Computed values

ordered BeTe$_{0.8}$Se$_{0.2}$ (I-4m2), temperature: 300 by r²SCAN+rVV10 -> lattice thermal conductivity along c at 300 K by the Boltzmann equation in r2SCAN 27.42 W/(m K)
ordered Ge$_{0.75}$Si$_{0.25}$O$_{2}$ (C2/m), temperature: 300 by DFT (r2SCAN) -> lattice thermal conductivity along c at 300 K by the Boltzmann equation in r2SCAN 30.86 W/(m K)
Sn$_{9}$TiO$_{20}$ (Cmmm), temperature: 300 by DFT (r2SCAN) -> lattice thermal conductivity along c at 300 K by the Boltzmann equation in r2SCAN 29.60 W/(m K), rise in the lattice thermal conductivity in r2SCAN at 300 K with one isotope of each element 3.68 %
rock-salt AlN, temperature: 300, grain: 20 by DFT (r2SCAN) -> lattice thermal conductivity along c at 300 K by the Boltzmann equation in r2SCAN 75.25 W/(m K); vs measured: AlN (hexagonal, P63mc): thermal conductivity 285 W/(m K)
Ag$_{2}$Ti$_{2}$VO$_{10}$P (Pna2$_{1}$), temperature: 300 by r²SCAN+rVV10 -> lattice thermal conductivity along c at 300 K by the Boltzmann equation in r2SCAN 1.03 W/(m K)
AlHg$_{2}$CuTe$_{4}$ (I-4), temperature: 300 by DFT (r2SCAN) -> lattice thermal conductivity along c at 300 K by the Boltzmann equation in r2SCAN 1.26 W/(m K)
NaInSn2 (P212121), temperature: 300 by DFT (r2SCAN) -> lattice thermal conductivity along c at 300 K by the Boltzmann equation in r2SCAN 0.78 W/(m K)
Ag2MgSiTe4 (I-4), temperature: 300 by r²SCAN+rVV10 -> lattice thermal conductivity along c at 300 K by the Boltzmann equation in r2SCAN 0.81 W/(m K)
RhZrAs (F-43m), temperature: 300 by DFT (r2SCAN) -> lattice thermal conductivity along c at 300 K by the Boltzmann equation in r2SCAN 23.17 W/(m K)